Q: What does r2SCAN meta-GGA give for the (100) facet of Nb₂Al₃ intermetallic [C2/m] (6.9 Å film)?
A: The surface energy γ is 1.87 J m-2.